First-principles data

compound, space group, system, theory, remark, emission width at 300 K (hole capture at charge 0) [eV]
pyrochlore Y2Ge2O7, Fd-3m, "O vacancy, site 48f at 0.42 0.12 0.12", r²SCAN with HSE06 band edges, further charges may be stable, 0.72